First-principles data

VZn₅ [Cmmm] by r2SCAN meta-GGA → magnetic moment 0.00 μB/formula unit
Fe₆CoPt₂Ni [P4mm] by r2SCAN meta-GGA (remark: another spin order may be lower) → net magnetic moment 20.77 μB per formula unit
Hf₃TaMn₃Fe₅ [P3m1] by r2SCAN meta-GGA → total magnetic moment per formula unit 14.44 μB
Y₂Rh₂Au [Cmmm] by r2SCAN meta-GGA → total magnetic moment 0.00 μB/formula unit